DFT results

beta″-Al₃Mg by r2SCAN meta-GGA -> cell volume 68.72 Å³, number of formula units Z 1
cubic cesium lithium actinium bromide Cs₂LiAcBr₆ (space group Fm3̄m, cubic) by r2SCAN+rVV10 -> cell volume 1462 Å³, number of atoms in the cell 40
hexagonal LaPdAl intermetallic (space group P6̄m2, hexagonal) by r2SCAN meta-GGA -> cell volume (3 atoms) 71.04 Å³, volume per atom 23.68 Å³
Cd (space group Fm-3m) by DFT (PBEsol) -> cell volume 83.86 Å³, number of atoms in the cell 4, volume per atom 20.97 Å³
orthorhombic Mn₃CuZn₄ intermetallic (space group Cmmm, orthorhombic) by DFT (PBEsol) -> cell volume (Z = 2) 202.0 Å³, volume per atom 12.63 Å³
AgAu3 (space group P-3m1) by DFT-LDA -> cell volume (Z = 1) 65.71 Å³
trigonal gadolinium aluminum germanide GdAl₃Ge (space group P3m1, trigonal) by r2SCAN meta-GGA -> cell volume (Z = 1) 108.9 Å³
monoclinic rubidium beryllium iodide RbBeI₃ (space group C2/m, monoclinic) by DFT (PBEsol) -> cell volume (20 atoms) 753.4 Å³
Hf4Fe5Ni3 (space group P63/mmc) by DFT (PBE) -> cell volume 334.6 Å³, number of formula units Z 2, volume per atom 13.94 Å³
orthorhombic CSe₂ (space group Cmce, orthorhombic) by rev-vdW-DF2 -> cell volume (12 atoms) 337.8 Å³
BaSb2 (space group P6/mmm) by DFT-LDA -> cell volume 101.9 Å³, number of formula units Z 1
tetragonal lanthanum chromium vanadium oxide La₂CrVO₆ (space group P4/mmm, tetragonal) by MACE-MPA-0 (machine-learned potential) -> cell volume (Z = 1) 122.6 Å³, volume per atom 12.26 Å³
rhombohedral ZnPbSSe (space group R3m, rhombohedral) by SevenNet-l3i5 (machine-learned potential) (remark: doubtful: it relaxed to a cell whose proportions differ from the given one's by over 8%) -> cell volume (hexagonal axes) 307.5 Å³, number of atoms in the cell 12, volume per atom 25.62 Å³
MnP-type IrSi (space group Pnma, orthorhombic) by SevenNet-l3i5 (machine-learned potential) -> cell volume 114.6 Å³, number of atoms in the cell 8
cubic palladium beryllium silicide PdBeSi (space group F4̄3m, cubic) by DFT (PBEsol) -> cell volume (Z = 4) 167.8 Å³
Cs4Cd3PbBr12 (space group Im-3m) by r2SCAN meta-GGA -> cell volume (Z = 2) 1434 Å³
rhombohedral GeTiO₃ (space group R3̄, rhombohedral) by rev-vdW-DF2 -> cell volume (hexagonal axes, 30 atoms) 424.9 Å³, volume per atom 14.16 Å³
trirutile Ta₂MgO₆ by SevenNet-0 (machine-learned potential) -> cell volume (Z = 2) 211.2 Å³
tetragonal NpPSe (space group P4/nmm, tetragonal) by PET-OMat-S (machine-learned potential) -> cell volume 125.2 Å³, number of atoms in the cell 6
ZrSiGeO6 (space group P2) by MACE-MPA-0 (machine-learned potential) -> cell volume (9 atoms) 168.0 Å³
RuCo2Ag (space group P3m1) by MACE-MPA-0 (machine-learned potential) -> cell volume 53.90 Å³, number of atoms in the cell 4, volume per atom 13.47 Å³
rhombohedral barium platinum oxide Ba₃PtO₄ (space group R3̄c, rhombohedral) by r2SCAN meta-GGA -> cell volume (hexagonal axes, Z = 6) 914.6 Å³
Heusler SnFeRu₂ by AM05 -> cell volume (16 atoms) 233.9 Å³, volume per atom 14.62 Å³
monoclinic Cu₂GeS₃ (space group Cc, monoclinic) by AM05 -> cell volume 432.5 Å³, number of formula units Z 4, volume per atom 18.02 Å³